DFT results

Na₂MgSn (P6₃/mmc, No. 194) by GGA-PBE => unit cell volume 225.8 Å³, number of atoms in the cell 8, volume per atom 28.23 Å³
antifluorite dipotassium sulfide by GGA-PBE => unit-cell volume (Z = 4) 416.2 Å³
Rb₂CuVS₄ (Fddd, No. 70) by r²SCAN => cell volume V 1720 Å³, number of atoms in the cell 64, volume per atom 26.88 Å³
CuSiSbS (R3m, No. 160) by MACE-MPA-0+D3(BJ) (machine-learned potential) => unit-cell volume (hexagonal axes) 255.7 Å³, number of atoms in the cell 12, volume per atom 21.31 Å³